Calculated properties

## monoclinic HfTiV2O8 (space group Pm)
GGA-PBEsol results
remark: another spin order may be lower
magnetic moment per formula unit: 2.00 μB

## cubic TiCoNiAl (space group F-43m)
GGA-PBEsol results
remark: doubtful
magnetic moment per formula unit: 0.75 μB

## Sc2Zn2Ga (space group C2/m)
r²SCAN results
magnetic moment per formula unit: 0.18 μB

## TiNiRh2 (space group P42/mmc)
r²SCAN results
magnetic moment per formula unit: 0.00 μB

## matlockite-type lead fluoroiodide
vdW-DF-cx results
magnetic moment per formula unit: 0.00 μB

## monoclinic Lu2AgCuSe4 (space group P2/m)
r²SCAN results
magnetic moment per formula unit: 0.00 μB

## rutile-type chromium dioxide
DFT-LDA results
remark: not the ground state
magnetic moment per formula unit: 0.00 μB

## cubic Pd3PbH (space group Pm-3m)
r²SCAN results
magnetic moment per formula unit: 0.00 μB

## tetragonal Cs2CrTe2 (space group P42/mcm)
r²SCAN results
remark: the magnetic order is undecided
magnetic moment per formula unit: 4.0 μB

## orthorhombic Ni7GeN (space group Pmma)
r²SCAN results
remark: the magnetic order is undecided
magnetic moment per formula unit: 2.64 μB

## tetragonal CoPd2Ni (space group P4/mmm)
GGA-PBEsol results
magnetic moment per formula unit: 3.31 μB

## cubic Sr2CoPO6 (space group Fm-3m)
BLYP results
remark: another spin order may be lower
magnetic moment per formula unit: 4.0 μB

## YFeO3 (space group Pm-3m)
HSE results
remark: another spin order may be lower
magnetic moment per formula unit: 5.0 μB

## tetragonal Zr4FeAu (space group P4/mcc)
r²SCAN results
magnetic moment per formula unit: 0.00 μB

## rhombohedral BaSrLaMnSiHF4 (space group R3m)
r²SCAN results
magnetic moment per formula unit: 0.00 μB

## PbInSeI (space group Pmmn)
r2SCAN+rVV10 results
magnetic moment per formula unit: 0.00 μB

## LiSrP7 (space group P213)
r2SCANh results
magnetic moment per formula unit: 0.00 μB

## tetragonal BaSnGeAs2 (space group P42mc)
HSE results
magnetic moment per formula unit: 0.00 μB

## trigonal FeCo3Ni8 (space group P-31m)
r²SCAN results
magnetic moment per formula unit: 13.77 μB

## rhombohedral InAlAs2 (space group R3m)
HSE results
magnetic moment per formula unit: 0.00 μB

## tetragonal GdTaSi (space group P4/nmm)
r²SCAN results
magnetic moment per formula unit: 7.7 μB

## hexagonal HfCrGe (space group P-62m)
GGA-PBE results
magnetic moment per formula unit: 1.65 μB

## La4Mg7Si6 (space group C2/m)
r²SCAN results
magnetic moment per formula unit: 0.74 μB

## CsMn8GaGeSe4 (space group P4/mmm)
r²SCAN results
magnetic moment per formula unit: 0.00 μB